Calculated properties

PET-OMAD-S (machine-learned potential) gives ZnCu₂Br₄ [P4̄2m, No. 111] (under 3 GPa) a lowest zone-centre optic mode frequency (negative when imaginary) of 30.93 1/cm.
r²SCAN+D3(BJ) gives GaCl₃ [R3̄, No. 148] (under 3 GPa) a lowest zone-centre optic mode frequency (negative when imaginary) of 99.49 1/cm.
r2SCAN predicts that Fe2P [I4/mcm] has a lowest zone-centre optic mode frequency (negative when imaginary) of -150.9 1/cm.
PBEsol predicts that TaAlSn₂O₆ [R3̄, No. 148] has a lowest zone-centre optic mode frequency (negative when imaginary) of -100.7 1/cm, an average ε∞ of 7.386 and a long-wavelength refractive index n∞ averaged over polarisation directions of 2.718.